1. lutetium chromite (space group Pnma): r²SCAN+U conventional cell volume 212.8 Å³, number of formula units Z 4
2. LaIrAuAl5 (space group Imm2): DFT-r2SCAN cell volume V (Z = 2) 301.8 Å³, volume per atom 18.86 Å³
3. Al2B (space group P-3m1): DFT-r2SCAN unit cell volume 75.36 Å³, number of formula units Z 2, volume per atom 12.56 Å³
4. InGa3N4 (space group R3m): DFT-PBEsol cell volume V (hexagonal axes) 296.7 Å³, number of formula units Z 3, volume per atom 12.36 Å³